## Sc3Au2Ga4 in #12
r2SCAN results
Sc-3d N(EF) per eV per Sc atom: 0.84
Au-5d N(EF) per eV per Au atom: 0.085
Ga-4s N(EF) per eV per Ga atom: 0.025
Ga-4p N(EF) per eV per Ga atom: 0.16

## SrAl4Sb2O12 in #87, electrons in the conduction band
r²SCAN with spin–orbit coupling results
Seebeck coefficient α for a doping density of 1e+18/cm³ at 300 K: -388 uV/K
Seebeck coefficient α for a doping density of 1e+19/cm³ at 300 K: -199 uV/K
Seebeck coefficient α for a doping density of 1e+20/cm³ at 300 K: -62 uV/K

## In3AlGa2P3Sb3 in #157
PBEsol results
G_VRH: 30.04 GPa
isotropic Young's modulus in the Voigt–Reuss–Hill (VRH) scheme: 76.94 GPa
elastic stiffness c11: 102.7 GPa
elastic stiffness c12: 41.09 GPa
elastic stiffness c13: 28.72 GPa
elastic stiffness c33: 123.2 GPa

## Lu6RuO12 in #148
r2SCAN results
D_calc: 9.31 g/cm3

## RbNa2PdO2 in Pnnm
r2SCAN results
average Bader charge of Rb: 0.77 e
average Bader charge of Na: 0.85 e
average Bader charge of Pd: 0.02 e
average Bader charge of O: -1.25 e

## KBiCd2F8 in Pmmm
r2SCAN results
nearest-neighbour bond length d(Cd–F): 2.23 Å
nearest-neighbour bond length d(Bi–F): 2.32 Å
nearest-neighbour bond length d(K–F): 2.53 Å

## LiInTeSe in #24
r²SCAN+rVV10 results
me*[100]: 0.26 m_0
me* along b: 0.26 m_0
electron effective mass me* along the c direction: 0.27 m_0

## AgV3O8 in #11
r2SCAN results
bulk modulus B: 61 GPa

## Tl3TaTe4 in #217
HSE06 with spin-orbit coupling results
Eg,dir − Eg (HSE06+SOC): 0.16 eV
HSE06 band gap reduction due to spin-orbit coupling: 0.32 eV

## Sr3(AsO4)2 in #14
r2SCAN results
E_f: -2.45 eV per atom
measured: Sr3(AsO4)2 (R-3m): formation enthalpy = -2.6446 eV/atom (298 K)

## BaSb3 in #12
r²SCAN+rVV10 results
Vzz at the Ba nucleus: 3.15 ×10²¹ V/m²
EFG asymmetry parameter η at the Ba site: 0.73
magnitude of the Ba quadrupole coupling constant: 18.0 MHz
maximum barium nuclear quadrupole resonance (NQR) frequency: 9.75 MHz

## ErNiGe in #62
r2SCAN results
bulk modulus B: 120 GPa

## Sr3CaHf4O12 in #6, substitutional Eu impurity at the Ca site
r²SCAN with HSE06 band edges results
remark: Its formation energy is below zero at every Fermi level, so either the crystal takes up this defect in bulk, or a competing phase that would limit it isn't listed
emission FWHM at 300 K for hole capture in charge state 0: 0.57 eV

## LaTiO3 in #167
r²SCAN+U shifted to the HSE06 gap results
no(589 nm): 2.44
refractive index along the c axis at 589 nm: 2.59

## Ca2Pt2GaSn3 in #8
r2SCAN results
E_f: -0.79 eV per atom

## Ca3Sn2Si4O14 in #15
HSE06 results
calculated minimum direct band gap: 4.35 eV
calculated energy gap including spin-orbit interaction: 4.35 eV
calculated lowest direct energy gap with spin–orbit effects: 4.35 eV